CsPtUO6 in Imma | r²SCAN | unscreened Drude ħω_p 1.50 eV | smallest eigenvalue of the unscreened plasma frequency tensor 1.01 eV | energy of the lowest-lying plasmon 0.95 eV | width of the transparency window above the plasmon 0.00 eV | fraction of incident sunlight absorbed by an opaque specimen 80 % | T_lum (film thickness 10 nm) 80 %
TaNiCo2Cu2 in Imm2 | optB88-vdW | heat of formation 0.01 eV atom⁻¹
Te2O5 in P2_1 | r²SCAN | max. longitudinal piezo coefficient e 1.23 C m⁻² | piezoelectric coefficient d_33 maximized over crystal orientation 17.8 pC/N | maximum shear piezoelectric charge constant 31.2 pC/N | magnitude of the piezoelectric charge constant under hydrostatic pressure 14.1 pC/N | maximum longitudinal piezoelectric voltage coefficient 115 mV m/N | highest electromechanical coupling constant K² (thickness mode) 12.1 %
Ga3AlNSb3 in Pm | r²SCAN | volume per atom 23.2 Å³/atom
amorphous W40Pb22Te38 oxide | r2SCAN+rVV10 (remark: a learned potential made the glass) | mass density ρ_m 6.54 g/cc
KBaYSi2O7 in P2_1/c, aluminum dopant on a silicon site, site 4e, (x, y, z) = (0.33, 0.73, 0.38), μ limit with the lowest defect E_form | r2SCAN with HSE06 band edges | charge-state +1 formation energy (E_F at the VB maximum) 1.79 eV | charge-state 0 formation energy (E_F at the VB maximum) 2.04 eV | charge-state -1 formation energy (E_F at the VB maximum) 3.19 eV
Ni4N in Pm-3m, (100) slab, terminated by Ni2N over 2 Ni and, on the other side, terminated by 2 Ni over Ni2N | r²SCAN | mean surface energy γ 1.71 J/m2 | average tensile surface stress (τ_11 + τ_22)/2 3.1 N/m
W2Co5Ir in Amm2 | r²SCAN | shear modulus G 139 GPa | Young modulus 352 GPa | Poisson's ratio σ 0.27 | crystallographic density D_x 14.7 g/cc | bulk modulus B 254 GPa | universal anisotropy index A^U 0.17
Y2Pd4Ga3Sn in P-4m2 | r²SCAN | elastic constant C11 131 GPa | elastic constant C12 94.0 GPa | elastic constant C13 108 GPa | elastic constant C33 160 GPa | elastic constant C44 43.3 GPa | elastic constant C66 35.8 GPa
2H delafossite AgAlO2 | r²SCAN | κ_L along the highest-κ direction at room temperature (r2SCAN, BTE) 44.63 W/(m K)
Li5AsO in Pnma | r2SCAN+rVV10 | heat of formation -1.29 eV atom⁻¹
Co3Fe(PO4)4 in Pm | r2SCAN+U shifted to the HSE06 gap | refractive index n_b at 589 nm 1.90 | 589 nm refractive index along an indicatrix axis inclined at 22° to a 2.10 | n (λ = 589 nm, E at 23° to c) 2.29
Mg2SiO4 in P-3m1, silicon interstitial | DD-RSH-CAM (remark: further charges may be stable) | charge-state transition level (+4/+2) referenced to the VBM 4.80 eV | charge-state transition level (+4/+2) under the CBM 4.31 eV | charge-state transition level (+2/0) referenced to the VBM 6.58 eV | charge-state transition level (+2/0) under the CBM 2.53 eV
Hf3V2Ge3 in P6_3/mcm, (10-10) slab | r²SCAN | non-dissociative NH3 adsorption energy with the r2SCAN functional -0.94 eV
PbZrP2O8 in P-3m1 | GGA-PBEsol (remark: doubtful) | electron effective mass 1.04 m0
Mg6RhAu5 in Cmmm | r²SCAN | shortest Mg–Rh bond length 2.74 Å | shortest Mg–Au bond length 2.75 Å
Cd6SeS5 in P-62m | HSEsol | calculated direct band gap 1.342 eV
BaSrAu3Al4As in Pmm2 | LDA | heat of formation -0.68 eV atom⁻¹
ScCo2P2 in P4/nmm | r²SCAN | position of the reflectivity dip 630 nm | minimum reflectance of the dip 45 %
ZnSnTeO6 in P321 | r²SCAN | square root of the per-axis mean-square displacement (MSD) of Zn at 0 K 0.044 Å | square root of the per-axis mean-square displacement (MSD) of Sn at 0 K 0.030 Å | square root of the per-axis mean-square displacement (MSD) of Te at 0 K 0.028 Å | square root of the per-axis mean-square displacement (MSD) of O at 0 K 0.053 Å
Ag2ZnSiSSe3 in Cm, (100) plane strained biaxially by -0.8% | HLE17 | calculated direct band gap 1.483 eV
Ca2PtAuAl4 in Amm2 | r²SCAN | shear modulus G 45.1 GPa | Young modulus 110 GPa | Poisson's ratio σ 0.22 | crystallographic density D_x 5.99 g/cc | bulk modulus B 60.5 GPa | universal anisotropy index A^U 0.74
Ti2LiAl3 in Cmmm | r²SCAN | calculated VBM–CBM gap 0.00 eV
ordered Cd0.25Hg0.75Se in I-42m, indium dopant on a cadmium site, 1/4 substitution | optB88-vdW (remark: doubtful: it includes the strain energy of another functional's geometry) | substitution energy 0.18 eV